compound & symmetry & functional & remark & result \\
\hline
ordered Si$_{0.5}$Sn$_{0.5}$ & P6$_3$/mmc, No. 194 & DFT (PBE) & - & volume of the unit cell 92.14 Å³; number of atoms in the cell 4 \\
HfOS & P213 & MACE-MPA-0 (machine-learned potential) & - & volume of the unit cell 183.5 Å³; number of formula units Z 4 \\
Ge1 Na3 Te3 & P2$_1$/c, No. 14 & r2SCAN+rVV10 & - & volume of the unit cell (Z = 4) 871.4 Å³ \\
cubic aluminum phosphide & - & DFT (r2SCAN) & - & volume of the unit cell 164.2 Å³; number of formula units Z 4 \\
Be1 F1 N3 Zr2 & P2$_1$, No. 4 & DFT (r2SCAN) & - & volume of the unit cell 160.3 Å³; number of atoms in the cell 14 \\
thulium(III) sulfide & Ia$\bar{3}$, No. 206 & revPBE & - & volume of the unit cell 2021 Å³; number of atoms in the cell 80 \\
delafossite silver nickelate & R$\bar{3}$m, No. 166 & DFT (r2SCAN) & - & volume of the unit cell (hexagonal axes) 135.8 Å³; number of atoms in the cell 12; volume per atom 11.32 Å³ \\
alpha-Ti3Au & Pm-3m & MACE-MPA-0 (machine-learned potential) & - & volume of the unit cell 67.30 Å³; number of formula units Z 1 \\
ZrRh & Pm-3m & optB88-vdW & - & volume of the unit cell (2 atoms) 35.64 Å³; volume per atom 17.82 Å³ \\
BST50 & I4mm, No. 107 & PET-OMat-S (machine-learned potential) & - & volume of the unit cell (20 atoms) 258.6 Å³; volume per atom 12.93 Å³ \\
Ag1 Au1 Co1 Pd1 Sn4 & Cm, No. 8 & DFT (r2SCAN) & - & volume of the unit cell (16 atoms) 326.4 Å³; volume per atom 20.40 Å³ \\
B3 H12 K1 Zn1 & R3, No. 146 & DFT (r2SCAN) & - & volume of the unit cell (hexagonal axes, 51 atoms) 583.9 Å³ \\
BaFI & P-6m2 & DFT (LDA) & - & volume of the unit cell 83.86 Å³; number of atoms in the cell 3 \\
bismuth trifluoride & Cmcm, No. 63 & MACE-MPA-0+D3(BJ) (machine-learned potential) & - & volume of the unit cell 219.5 Å³; number of atoms in the cell 16 \\
zinc-blende cadmium telluride & - & bond-order (force field) & - & volume of the unit cell 272.7 Å³; number of atoms in the cell 8 \\
NbAu$_3$ intermetallic & R$\bar{3}$m, No. 166 & hybrid DFT (HSE06) & doubtful: it relaxed to a cell whose proportions differ from the given one's by over 8% & volume of the unit cell (hexagonal axes, Z = 3) 214.9 Å³ \\
FePS3 & C2/m & vdW-DF-C09 & not the ground state & volume of the unit cell 367.9 Å³; number of atoms in the cell 20 \\
Hf1 Mo1 S2 Te2 & P3m1, No. 156 & DFT (r2SCAN) & - & volume of the unit cell (Z = 1) 155.0 Å³ \\
scandium zirconium iron silicide (Sc$_2$ZrFe$_4$Si$_4$) & Immm, No. 71 & DFT (r2SCAN) & - & volume of the unit cell (22 atoms) 325.2 Å³ \\
Ti5GeSi2 & I4/mcm & SevenNet-0 (machine-learned potential) & - & volume of the unit cell (32 atoms) 505.9 Å³ \\
Bi1 Cd1 Cl1 S2 & C2/m, No. 12 & DFT (r2SCAN) & - & volume of the unit cell 486.3 Å³; number of atoms in the cell 20 \\
Cd2ZnTe3 & Cc & PET-OMat-S+D3(BJ) (machine-learned potential) & - & volume of the unit cell (24 atoms) 776.4 Å³ \\
Ba2 Hf1 La4 Mg3 O18 Ta2 & P2$_1$/c, No. 14 & DFT (r2SCAN) & - & volume of the unit cell 789.0 Å³; number of atoms in the cell 60 \\
CdRuGa & Cmcm & PET-OMat-S (machine-learned potential) & - & volume of the unit cell (12 atoms) 211.4 Å³ \\